1. CaTiF6 [#225], -1% [110] uniaxial strain: r²SCAN (remark: without LO-TO splitting) highest Γ-point phonon frequency 656 cm-1
2. GeSi8C [R3m], on the lattice of SnSi8C: PET-OMat-S (machine-learned potential) frequency of the lowest Γ-point optical mode (negative values denote imaginary frequencies) 73.11 cm-1
3. film of P4_2/mnm SnO2(101) on Pnna SnWO4(010): r2SCAN+rVV10 work of separation 0.899 J m-2, d_min (film–substrate) 2.01 Å
4. tavorite-type LiV(PO4)F: r2SCAN+U E_f -2.74 eV/atom
5. La6RhGe2 [#189]: r²SCAN number of 5d electrons per lanthanum atom in filled states 2.2, centroid of the occupied La 5d PDOS (EF = 0) -1.65 eV, number of 4f electrons per lanthanum atom in filled states 0.2, centroid of the occupied La 4f PDOS (EF = 0) -1.40 eV, number of 4d electrons per rhodium atom in filled states 8.2, centroid of the occupied Rh 4d PDOS (EF = 0) -2.63 eV
6. Li2SnSeS2 [#36]: AMSET without the carriers' screening of phonons (r2SCAN's bands fitted to HSE06's, with spin-orbit coupling) polar optical phonon (POP) fraction of intrinsic hole scattering at 600 K 94 %, ratio of the maximum p-type power factor along the best axis to the worst-axis power factor at the same carrier concentration (AMSET, 600 K) 1.6, peak thermoelectric power factor (PF) for holes along the most favorable axis calculated with AMSET at 600 K 6.0 μW/(cm K²), AMSET-predicted p-type electrical conductivity at a carrier density of 10¹⁹ cm⁻³ and T = 600 K 5 S/cm, AMSET carrier mobility at a p-type doping level of 10¹⁹ cm⁻³ and T = 600 K 3 cm2/V·s
7. rock-salt CdS [#225]: HSE06+D3 calculated smallest direct gap 3.10 eV, ρ 6.18 g/cm³, energy relative to competing phases 42 meV/atom [measured: CdS (P63mc): band gap 2.42 eV (bulk); CdS (hexagonal, P63mc): density 4.826 g/cm³ (single crystal, 298 K)]
8. I4/mcm Mo2B(101) on top of C2/c Nb2O5(100): r2SCAN+rVV10 with HSE06 band edges (remark: this method failed a lab check: a barrier's change between two metals on one substrate) n-type SBH 0.58 eV, p-type SBH 3.53 eV
9. interface between Cu(001) and SrO-ended cubic perovskite-type SrTiO3(001): r2SCAN+rVV10 (remark: this method failed a lab check: a work of adhesion's change between two substrates) work of separation 0.970 J m-2, work of adhesion (capped at twice the metal surface energy) 0.968 J m-2, contact angle (CA) 121 degrees
10. Li2AgZnF8 [#65]: r²SCAN shortest Zn–F bond length 1.89 Å, shortest Ag–F bond length 1.93 Å, shortest Li–F bond length 1.93 Å
11. LiBa2AgH6 [#225]: r²SCAN DOS effective mass md* of the conduction band 1.2 m_0, effective density of states in the conduction band at 300 K 3.4e+19 cm^-3, energy separation between the two lowest conduction bands 0.03 eV, effective mass of holes 0.28 m_0, density of states effective mass of holes 0.59 m_0, Nv at 300 K 1.1e+19 cm^-3
12. TiCo4Ir [#216]: WC density of states within about 0.2 eV of the Fermi energy 1.246 states/eV per atom, electron spin polarization in an energy window around EF -60.07 %, maximum site-projected spin moment 1.539 Bohr magnetons
13. Ba2YZn6 [#191]: r²SCAN intraband plasma frequency 4.19 eV, rms band velocity at the Fermi level 4.50 ×10⁵ m/s, bulk resistivity × electron mean free path 14.1 ×10⁻¹⁶ Ω m², lowest free-carrier plasma energy 3.91 eV, maximum plasma energy ħω_p 4.70 eV, product of bulk resistivity and mean free path (ρ0λ) along the optimal axis 10.8 ×10⁻¹⁶ Ω m²
14. BaGe5 [#74]: r²SCAN (remark: elastically unstable) stiffness coefficient c11 131 GPa, stiffness coefficient c12 2.7 GPa, stiffness coefficient c13 30.1 GPa, stiffness coefficient c22 99.4 GPa, stiffness coefficient c23 10.8 GPa, stiffness coefficient c33 82.1 GPa
15. Au6Zn2In [#12]: r²SCAN number of 5d electrons per gold atom in filled states 9.7, centroid of the occupied Au 5d PDOS (EF = 0) -4.53 eV, number of 3d electrons per zinc atom in filled states 10, centroid of the occupied Zn 3d PDOS (EF = 0) -7.58 eV, number of 5s electrons per indium atom in filled states 1.4, centroid of the occupied In 5s PDOS (EF = 0) -5.69 eV
16. YInSe2 [#160]: r2SCAN and r2SCAN+rVV10 electronic contribution to the dielectric constant 8.82, lattice contribution to the static dielectric constant 26.0, refractive index n 2.97, birefringence 0.273, optical reflectivity at photon energies below Eg 0.246, αel 19.5 Å³ per formula unit
17. Mo2SiGe [#47]: PBEsol frequency of the lowest Γ-point optical mode (negative values denote imaginary frequencies) -129.9 cm-1
18. Mg2ZnTeO6 [#146], for T = 600 K: r²SCAN median mean free path of heat-carrying phonons 23 nm, v_median of heat-carrying phonons 3.7 km/s, median phonon lifetime (heat-carrying modes) 5.5 ps
19. Co7Ir [#225]: PBEsol ωp for majority-spin electrons 3.8 eV, majority-spin density of states at the Fermi level 0.38 per eV per atom, electron-phonon coupling strength in the majority-spin channel 0.25, transport EPC parameter in the majority spin channel 0.26, spin-resolved plasma frequency (minority channel) 4.6 eV, N(EF) for minority spin 1.03 per eV per atom
20. Tl2Cd(TeO3)2 [#12]: r2SCAN+rVV10 effective mass of holes along c* 0.71 m_0, effective hole mass parallel to b 2.1 m_0, hole effective mass along the a axis 3.9 m_0
21. Sc2W4Ge3C3 [#15]: r²SCAN Fermi-level density of states g(EF) in the presence of SOC 0.44 per eV per atom
22. Tl2ErBr5 [C2/c]: r2SCAN+rVV10 V/N 33.1 A^3/atom
23. Ga3VO7 [#160], (11-20)-plane biaxial strain: +1%: r²SCAN frequency of the lowest Γ-point optical mode (negative values denote imaginary frequencies) 41.07 cm-1, mean electronic dielectric constant ε∞ 3.891, long-wavelength index of refraction (isotropic average) 1.973
24. MAX-phase Ti2AlN, (0001)-plane biaxial strain: +0.5%: PBEsol (remark: without LO-TO splitting) highest Γ-point phonon frequency 611 cm-1
25. HfZrW4 [#216]: r²SCAN absorption cross section per unit volume of a small sphere in water from 400 to 700 nm 9.3 μm²/μm³, absorption cross section per unit volume of a small sphere in water from 700 to 1350 nm 3.3 μm²/μm³
26. BaHgGe2O6 [#2]: r²SCAN V/N 15.2 A^3/atom
27. Ba2MgP2 [Cmc21], (021) surface: r2SCAN+rVV10 (remark: may be polar) surface energy σ 0.79 J m-2
28. C2H6N4S [#15]: r2SCAN+rVV10 energy above the ground-state hull 34 meV/atom, atomization energy per atom 4.20 eV/atom, ρ 1.63 g/cm³
29. IrPTe [#198]: r²SCAN (remark: signs depend on the cell's orientation) d14 1.8 pC/N
30. Ti2NbPt6 [Immm], (110) surface, sites: 1: RPA, on RPBE's structures adsorption energy ΔE_ads of H at the random-phase approximation (RPA) level -0.48 eV
31. MgY3Ir2RhZn2 [#38], neutral V_Mg center, 36-atom supercell: r²SCAN mean outward relaxation of the nearest neighbours around the defect -0.032 Å, maximum atomic displacement in the host lattice 0.148 Å
32. Ti4SnGeN2 [#187]: r²SCAN bulk modulus B 165 GPa